Calculated properties

Compound & Symmetry & Functional & Result \\
\hline
monoclinic Y$_2$AuSi$_2$ & C2/m & r²SCAN & ΔE$_{hull}$ 42 meV per atom; cohesion energy 5.07 eV per atom; electronic DOS g(E$_F$) 0.55 per eV per atom; bare Sommerfeld coefficient 6.50 mJ/(mol K²); volumetric mass density 6.97 g/cc; energy of formation including the spin-orbit interaction -0.885 eV per atom \\
monoclinic La$_6$PS$_5$ & C2/m & r2SCAN+rVV10 & ΔE$_{hull}$ 0.0 meV per atom; cohesion energy 6.08 eV per atom; electronic DOS g(E$_F$) 0.47 per eV per atom; bare Sommerfeld coefficient 13.3 mJ/(mol K²); volumetric mass density 5.53 g/cc \\
orthorhombic Ti$_3$VMo$_4$ & Immm & r²SCAN & ΔE$_{hull}$ 57 meV per atom; cohesion energy 5.22 eV per atom; electronic DOS g(E$_F$) 1.16 per eV per atom; bare Sommerfeld coefficient 21.76 mJ/(mol K²); volumetric mass density 7.77 g/cc \\
tetragonal WAl$_{14}$ & P4$_2$/mnm & r²SCAN & ΔE$_{hull}$ 103 meV per atom; cohesion energy 3.85 eV per atom; electronic DOS g(E$_F$) 0.42 per eV per atom; bare Sommerfeld coefficient 15.0 mJ/(mol K²); volumetric mass density 3.89 g/cc; energy of formation including the spin-orbit interaction 0.035 eV per atom \\
tetragonal PtBi$_4$ & I4$_1$/a & r2SCAN+rVV10 & ΔE$_{hull}$ 116 meV per atom; cohesion energy 3.31 eV per atom; electronic DOS g(E$_F$) 0.46 per eV per atom; bare Sommerfeld coefficient 5.45 mJ/(mol K²); volumetric mass density 11.93 g/cc; energy of formation including the spin-orbit interaction 0.010 eV per atom \\
orthorhombic SrHfCu$_{10}$ & Pmmm & r²SCAN & ΔE$_{hull}$ 59 meV per atom; cohesion energy 3.96 eV per atom; electronic DOS g(E$_F$) 0.46 per eV per atom; bare Sommerfeld coefficient 13.1 mJ/(mol K²); volumetric mass density 8.59 g/cc; energy of formation including the spin-orbit interaction -0.032 eV per atom \\
Pd6GaSn & P4/mmm & r²SCAN & ΔE$_{hull}$ 37 meV per atom; cohesion energy 4.30 eV per atom; electronic DOS g(E$_F$) 0.71 per eV per atom; bare Sommerfeld coefficient 13.44 mJ/(mol K²); volumetric mass density 11.18 g/cc; energy of formation including the spin-orbit interaction -0.464 eV per atom \\
Cu3MgFe4O12 & Im-3 & r2SCAN+U & ΔE$_{hull}$ 140 meV per atom; electronic DOS g(E$_F$) 0.09 per eV per atom; bare Sommerfeld coefficient 4.2 mJ/(mol K²); volumetric mass density 5.36 g/cc \\
orthorhombic HfNiSi$_2$ & Immm & r²SCAN & ΔE$_{hull}$ 31 meV per atom; cohesion energy 5.77 eV per atom; electronic DOS g(E$_F$) 0.46 per eV per atom; bare Sommerfeld coefficient 4.36 mJ/(mol K²); volumetric mass density 8.70 g/cc; energy of formation including the spin-orbit interaction -0.679 eV per atom \\
tetragonal Mg$_3$Ag$_{12}$Ga & P4/mmm & r²SCAN & ΔE$_{hull}$ 12 meV per atom; cohesion energy 2.74 eV per atom; electronic DOS g(E$_F$) 0.27 per eV per atom; bare Sommerfeld coefficient 10.4 mJ/(mol K²); volumetric mass density 8.61 g/cc \\
monoclinic PdSb$_3$Se$_6$ & P2$_1$/m & r2SCAN+rVV10 & ΔE$_{hull}$ 61 meV per atom; cohesion energy 3.15 eV per atom; electronic DOS g(E$_F$) 0.23 per eV per atom; bare Sommerfeld coefficient 5.4 mJ/(mol K²); volumetric mass density 5.88 g/cc; energy of formation including the spin-orbit interaction -0.240 eV per atom \\
orthorhombic CaLaIrCu & Amm2 & r²SCAN & ΔE$_{hull}$ 54 meV per atom; cohesion energy 4.66 eV per atom; electronic DOS g(E$_F$) 0.55 per eV per atom; bare Sommerfeld coefficient 5.16 mJ/(mol K²); volumetric mass density 7.58 g/cc; energy of formation including the spin-orbit interaction -0.382 eV per atom \\
SrMg2Au4 & I4/mmm & r²SCAN & ΔE$_{hull}$ 22 meV per atom; cohesion energy 3.37 eV per atom; electronic DOS g(E$_F$) 0.22 per eV per atom; bare Sommerfeld coefficient 3.57 mJ/(mol K²); volumetric mass density 10.69 g/cc; energy of formation including the spin-orbit interaction -0.667 eV per atom \\
tetragonal Mg$_4$Au$_3$Ge & P4/mmm & r²SCAN & ΔE$_{hull}$ 58 meV per atom; cohesion energy 3.09 eV per atom; electronic DOS g(E$_F$) 0.28 per eV per atom; bare Sommerfeld coefficient 5.28 mJ/(mol K²); volumetric mass density 8.83 g/cc; energy of formation including the spin-orbit interaction -0.472 eV per atom \\
cubic AgCu$_3$Pd$_4$O$_{12}$ & Im$\bar{3}$ & r²SCAN & ΔE$_{hull}$ 58 meV per atom; cohesion energy 3.74 eV per atom; electronic DOS g(E$_F$) 0.33 per eV per atom; bare Sommerfeld coefficient 15.6 mJ/(mol K²); volumetric mass density 7.38 g/cc \\
cubic RuRhP & F$\bar{4}$3m & r²SCAN & ΔE$_{hull}$ 49 meV per atom; cohesion energy 5.65 eV per atom; electronic DOS g(E$_F$) 0.93 per eV per atom; bare Sommerfeld coefficient 6.57 mJ/(mol K²); volumetric mass density 9.33 g/cc \\